Calculated properties

1. LaMgRu (space group C2/m): r2SCAN meta-GGA L* 79, redness (a*) 2, b* 1, CIELAB chroma C* 2
2. CoNi15Ge4 (space group P4/mmm): r2SCAN meta-GGA germanium 4p occupation number per atom 3.1, mean energy of the filled germanium 4p states measured from the Fermi level -5.02 eV
3. Au2Cu3 (space group No. 166): LDA (VWN) calculated electronic band gap 0.0 eV
4. MgAg7Zn5 (space group No. 44): r2SCAN meta-GGA plasma energy 6.53 eV, rms Fermi velocity ⟨v_F²⟩^(1/2) 9.59 ×10⁵ m/s, ρ_0 × λ 11.5 ×10⁻¹⁶ Ω m², ħω_p,min 6.18 eV, largest intraband plasma frequency 6.99 eV, figure of merit ρλ along the optimal transport axis 9.98 ×10⁻¹⁶ Ω m²